DFT results

CoNi in Pmmn was studied in PBEsol, where its conventional cell volume (4 atoms) equals 41.54 Å³.